Calculated properties

With r²SCAN, we obtain for HfZr2Si2 (space group P4/mbm) an elastic stiffness constant C11 of 295 GPa, an elastic stiffness constant C12 of 62.6 GPa, an elastic stiffness constant C13 of 91.2 GPa, an elastic stiffness constant C33 of 206 GPa, an elastic stiffness constant C44 of 118 GPa and an elastic stiffness constant C66 of 92.3 GPa.

Calculations on MgBeSe2 (space group Cm) with r²SCAN (remark: signs depend on the cell's orientation) yield an e11 of 0.15 C m⁻², an e12 of 0.03 C m⁻², an e13 of -0.09 C m⁻², an e15 of 0.03 C m⁻², an e24 of -0.13 C m⁻² and an e26 of 0.02 C m⁻².